First-principles data

## hexagonal calcium indium nitride (Ca$_{3}$InN$_{3}$) (space group P6$_{3}$/m)
HSE06 results
volume of the unit cell (14 atoms): 240.5 Å³
volume per atom: 17.18 Å³

## Tl5Si2 (space group I4/mmm)
r2SCAN results
unit cell volume: 395.6 Å³
number of formula units Z: 2
volume per atom: 28.26 Å³

## Sr2AuC (space group Cmcm)
PBEsol results
volume of the conventional unit cell (Z = 4): 388.8 Å³

## δ′-NbN
revTPSS results
unit-cell volume (Z = 2): 43.47 Å³

## cubic magnesium cadmium sulfide (MgCd$_{3}$S$_{4}$) (space group P-43m)
LAK results
unit cell volume (8 atoms): 204.3 Å³

## ScBN2 (space group P3m1)
vdW-DF3-opt2 results
unit cell volume (Z = 1): 40.54 Å³
volume per atom: 10.14 Å³

## monoclinic Sr$_{2}$Ge$_{3}$O$_{8}$ (space group C2/m)
HSE06 results
conventional cell volume (26 atoms): 328.5 Å³
volume per atom: 12.63 Å³

## Ca3SnTe4 (space group Pm-3m)
r2SCAN+rVV10 results
unit cell volume: 255.5 Å³
number of atoms in the cell: 8
volume per atom: 31.94 Å³

## orthorhombic neodymium terbium cobalt oxide (NdTbCo$_{2}$O$_{6}$) (space group Pmc2$_{1}$)
PBE+U results
unit cell volume (20 atoms): 227.0 Å³

## NaBiS2 (space group Fdd2)
PBE+D3(BJ) results
unit cell volume: 726.9 Å³
number of formula units Z: 8
volume per atom: 22.72 Å³

## BaPtWO6 (space group P312)
MS1 results
unit cell volume: 140.0 Å³
number of atoms in the cell: 9
volume per atom: 15.55 Å³

## Hf2TiN2 (space group C2/m)
PBEsol results
volume of the conventional unit cell: 255.3 Å³
number of formula units Z: 4
volume per atom: 12.76 Å³